- Pt3NiCa2 (R-3m): DFT (r2SCAN) lowest optical phonon at the zone centre (negative if imaginary) 76.95 cm⁻¹
- InHf3B (Pm-3m): hybrid DFT (HSE06) lowest optical phonon at the zone centre (negative if imaginary) 118.8 cm⁻¹
- L12-ordered Pt3Cr, +1.5% biaxial (001) strain at constant perpendicular cell length: DFT-PBEsol lowest optical phonon at the zone centre (negative if imaginary) 114.1 cm⁻¹
- GeSb2S4 (R-3m), -3% biaxial (0001) strain at constant perpendicular cell length: rVV10 lowest optical phonon at the zone centre (negative if imaginary) 43.20 cm⁻¹